Mo$_{24}$GaSi$_7$ (Im$\bar{3}$), dilute solid solution of gallium
functional: r²SCAN
dissolution energy of the dopant: -0.81 eV
dissolution energy per dopant atom at saturation: -0.02 eV
volume change per dopant atom: 1.9 Å³
E$_b$ (solute–vacancy): -0.05 eV

Cu$_{24}$Al$_7$Pb (Imm2), dilute solid solution of lead
functional: r²SCAN
dissolution energy of the dopant: 1.58 eV
dissolution energy per dopant atom at saturation: 1.58 eV
volume change per dopant atom: 12.2 Å³
E$_b$ (solute–vacancy): 0.46 eV